Calculated properties

Calculations on triclinic C$_{17}$H$_{8}$Br$_{2}$F$_{4}$O$_{2}$ (space group P-1, no. 2) with r²SCAN+rVV10 shifted to the HSE06 gap yield a refractive index in the long-wavelength limit of 1.85, a high-frequency relative permittivity of 3.42, an index of refraction at 589 nm of 1.93, a birefringence in the long-wavelength limit of 0.511, a birefringence (λ = 589 nm) of 0.606 and a direct absorption edge (α = 1 μm⁻¹) of 2.87 eV. With r²SCAN with HSE06 band edges, we obtain for N at the O position (N$_\text{O}$) in rhombohedral CdMgO$_{2}$ (space group R3m, no. 160) (position 3a, x/a = 0, y/b = 0, z/c = 0.89) an unpaired-electron count n$_{unp}$ at a net charge of +1 of 2, an unpaired-electron count n$_{unp}$ at a net charge of 0 of 1 and an unpaired-electron count n$_{unp}$ at a net charge of -1 of 0.00. With r²SCAN, we obtain for rhombohedral Ga$_{2}$CoCa (space group R-3m, no. 166) an imaginary part of the dielectric constant due to interband transitions at 3 eV of 4.2 and an imaginary part of the dielectric constant due to interband transitions at 5 eV of 7.6. With r²SCAN+rVV10, we obtain for rhombohedral GdKPo$_{2}$ (space group R-3m, no. 166) a Gd quadrupolar coupling constant C$_{Q}$ (absolute value) of 1.35 MHz, a highest nuclear quadrupole resonance frequency of gadolinium of 0.715 MHz, a Po-site V$_{zz}$ of 0.074 ×10²¹ V/m² and an asymmetry parameter η of the Po EFG tensor of 0.95. Calculations on the (001) surface of ZrWGe (space group Pnma) (12.4 Å film) with vdW-DF3-opt1 yield an average DOS within approximately ±0.2 eV of the Fermi level of 0.574 states/eV per atom. Calculations on rock-salt SrO (space group Fm-3m, no. 225) with AFQMC yield a cohesive energy of 5.219 eV/atom. When SrO (Fm-3m) is measured, the cohesive energy is 239.8 kcal/mol. Calculations on glassy Se$_{0.41}$As$_{0.33}$Sb$_{0.26}$ with r²SCAN+rVV10 (remark: a learned potential made the glass) yield a volumetric mass density of 5.05 g/cm3. Calculations on C8H8CdN6S2 (space group P21/c) with r²SCAN+rVV10 yield a B$_{0}$ of 16 GPa. Calculations on Y6AgZn5 (space group Cmmm) with r²SCAN yield a wavelength of the dip in R(λ) of 390 nm and a dip reflectivity R$_{dip}$ of 44 %. With r²SCAN, we obtain for monoclinic IrNi$_{6}$Fe$_{3}$ (space group P2$_{1}$/m, no. 11) a bare plasma frequency ω$_{pl}$ of 3.74 eV, a Fermi-surface rms average of v$_{F}$ of 2.95 ×10⁵ m/s, a ρλ of 16.0 ×10⁻¹⁶ Ω m², a minimum plasma frequency of 3.50 eV, a largest intraband plasma frequency of 4.00 eV and a resistivity–mean free path product along the best axis of 13.1 ×10⁻¹⁶ Ω m². With GGA-PBEsol, we obtain for Ca2ZrTiO6 (space group C2/m) (on the lattice of Sr2ZrTiO6) a mean electronic dielectric constant ε$_{∞}$ of 5.414 and a zero-frequency electronic refractive index (directional average) of 2.327. Calculations on monoclinic BiSbTe$_{3}$ (space group P2/m, no. 10) (under 0.5 GPa pressure) with PET-OMAD-S+D3(BJ) (machine-learned potential) yield a min. optical phonon freq. at Γ (imag. as negative) of 41.80 cm^-1. With r²SCAN+U, we obtain for Y2CuPdO6 (space group P21/c) a 4d-projected electron count per Y site in the occupied bands of 1.2, a centroid of the occupied Y 4d PDOS (E$_{VBM}$ = 0) of -3.34 eV, a 3d-projected electron count per Cu site in the occupied bands of 9.2, a centroid of the occupied Cu 3d PDOS (E$_{VBM}$ = 0) of -3.77 eV, a 4d-projected electron count per Pd site in the occupied bands of 7.9 and a centroid of the occupied Pd 4d PDOS (E$_{VBM}$ = 0) of -3.87 eV. With r²SCAN+rVV10, we obtain for HgNbCl4 (space group P4/mcc) a closest Nb–Cl contact distance of 2.55 Å and a minimum Hg–Hg interatomic distance of 2.86 Å. With GGA-PBEsol, we obtain for Ni3PtAg2Cu2Al8 (space group Fmm2) an average volume per atom of 14 Å³/atom. With HSE, we obtain for K4Y3NpSe8 (space group R-3m) a calculated bandgap energy of 2.1 eV.